Computed values

RbAuPo (P63/mmc) was studied in LDA, where its calculated band gap E_g equals 0.0 eV. Within WC, hexagonal Al3Ir (#194) (-1.5% isotropic strain within the (0001) plane) is found to have a calculated band gap E_g of 0.0 eV.